DFT results

- monoclinic Y2Si (space group C2/m, no. 12): DFT-r2SCAN minimum Si–Si interatomic distance 2.45 Å, shortest Y–Si bond length 2.91 Å
- AcMn2I8 (space group C2/m): r2SCAN+U+rVV10 shortest Mn–I bond length 2.68 Å, shortest Ac–I bond length 3.27 Å
- tetragonal Mg2ZrFeRh4 (space group P4/mmm, no. 123): DFT-r2SCAN shortest Fe–Rh bond length 2.65 Å, shortest Mg–Rh bond length 2.65 Å, shortest Zr–Rh bond length 2.73 Å
- monoclinic Rb3PaGe2Se6 (space group C2/m, no. 12): r2SCAN+rVV10 shortest Pa–Se bond length 2.79 Å, shortest Ge–Se bond length 2.86 Å, shortest Rb–Se bond length 3.39 Å
- monoclinic Y4Mg3Ni2 (space group P2/m, no. 10): DFT-r2SCAN minimum Ni–Ni interatomic distance 2.45 Å, shortest Y–Ni bond length 2.69 Å, shortest Mg–Ni bond length 2.99 Å, minimum Mg–Mg interatomic distance 3.07 Å
- tetragonal HfFeCoSi2 (space group I-4m2, no. 119): DFT-r2SCAN shortest Co–Si bond length 2.21 Å, shortest Fe–Si bond length 2.21 Å, shortest Hf–Si bond length 2.91 Å
- Ag3I2Br2 (space group P-1): r2SCAN+rVV10 shortest Ag–Br bond length 2.74 Å, shortest Ag–I bond length 2.82 Å
- trigonal Ba2BrF3 (space group P-3m1, no. 164): DFT-r2SCAN shortest Ba–F bond length 2.59 Å, minimum F–F interatomic distance 2.84 Å, shortest Ba–Br bond length 3.49 Å
- tetragonal TaPd8 (space group I4/mmm, no. 139): DFT-r2SCAN minimum Pd–Pd interatomic distance 2.71 Å, shortest Ta–Pd bond length 2.73 Å
- monoclinic K3NpBr6 (space group P2_1/c, no. 14): r2SCAN+U shortest Np–Br bond length 2.90 Å, shortest K–Br bond length 3.21 Å
- monoclinic NaHgMnCl6 (space group C2/c, no. 15): r2SCAN+U+rVV10 shortest Mn–Cl bond length 2.30 Å, shortest Hg–Cl bond length 2.53 Å, shortest Na–Cl bond length 2.73 Å
- IrPd2Zn3Ga3 (space group P-62m): DFT-r2SCAN shortest Ir–Ga bond length 2.54 Å, shortest Pd–Ga bond length 2.56 Å, shortest Pd–Zn bond length 2.69 Å
- tetragonal Ca4Bi2S (space group I4_1/acd, no. 142): r2SCAN+rVV10 shortest Ca–S bond length 2.59 Å, shortest Ca–Bi bond length 3.15 Å
- SrIn3Ga2 (space group Immm): DFT-r2SCAN minimum Ga–Ga interatomic distance 2.58 Å, shortest In–Ga bond length 2.79 Å, shortest Sr–Ga bond length 3.39 Å
- trigonal VMoC (space group P3m1, no. 156): DFT-r2SCAN shortest V–C bond length 2.02 Å, shortest Mo–C bond length 2.11 Å
- orthorhombic MgPd2Si (space group Cmcm, no. 63): DFT-r2SCAN shortest Pd–Si bond length 2.44 Å, shortest Mg–Pd bond length 2.82 Å
- orthorhombic thallous chloride (space group Cmcm, no. 63): r2SCAN+rVV10 shortest Tl–Cl bond length 2.97 Å
- Ag5Cu2F12 (space group C2/m): DFT-r2SCAN shortest Cu–F bond length 1.88 Å, shortest Ag–F bond length 2.10 Å
- SrBiO3 (space group P21/c): DFT-r2SCAN shortest Bi–O bond length 2.12 Å, shortest Sr–O bond length 2.50 Å
- Ca4HgSn2 (space group R-3m): DFT-r2SCAN shortest Ca–Sn bond length 3.25 Å, shortest Ca–Hg bond length 3.27 Å
- monoclinic Ba2Ag5BiS6 (space group C2/m, no. 12): DFT-r2SCAN shortest Ag–S bond length 2.39 Å, shortest Bi–S bond length 2.85 Å, shortest Ba–S bond length 3.18 Å
- orthorhombic K2InCrF6 (space group Pmmn, no. 59): r2SCAN+U shortest Cr–F bond length 1.88 Å, shortest In–F bond length 2.37 Å, shortest K–F bond length 2.63 Å
- Al3B28 (space group P1): DFT-r2SCAN minimum B–B interatomic distance 1.70 Å, shortest Al–B bond length 2.05 Å
- triclinic SrNpO2(SeO3)2 (space group P-1, no. 2): DFT-r2SCAN shortest Se–O bond length 1.67 Å, shortest Np–O bond length 1.76 Å, shortest Sr–O bond length 2.45 Å
- monoclinic La4IrPtAg2 (space group P2/m, no. 10): DFT-r2SCAN shortest La–Ir bond length 2.89 Å, shortest La–Pt bond length 2.96 Å, shortest La–Ag bond length 3.20 Å
- NiCu (space group Fd-3m): DFT-r2SCAN minimum Cu–Cu interatomic distance 2.42 Å, minimum Ni–Ni interatomic distance 2.42 Å
- tetragonal Cs5S2I (space group I4/mcm, no. 140): r2SCAN+rVV10 shortest Cs–S bond length 3.31 Å, shortest Cs–I bond length 3.82 Å
- orthorhombic YSc3P4 (space group Cmmm, no. 65): DFT-r2SCAN shortest Sc–P bond length 2.65 Å, shortest Y–P bond length 2.76 Å
- perovskite SmRhO3: DFT-r2SCAN shortest Rh–O bond length 2.04 Å, shortest Sm–O bond length 2.28 Å
- triclinic BaYMgNbO6 (space group P1, no. 1): DFT-r2SCAN shortest Nb–O bond length 1.95 Å, shortest Mg–O bond length 2.08 Å, shortest Y–O bond length 2.30 Å, shortest Ba–O bond length 2.56 Å
- monoclinic MgRh2Pt8 (space group C2/m, no. 12): DFT-r2SCAN minimum Pt–Pt interatomic distance 2.71 Å, shortest Rh–Pt bond length 2.72 Å, shortest Mg–Pt bond length 2.74 Å
- Ca3Ni6Sb5 (space group Pmmn): DFT-r2SCAN shortest Ni–Sb bond length 2.51 Å, minimum Ni–Ni interatomic distance 2.52 Å, shortest Ca–Ni bond length 3.15 Å, shortest Ca–Sb bond length 3.17 Å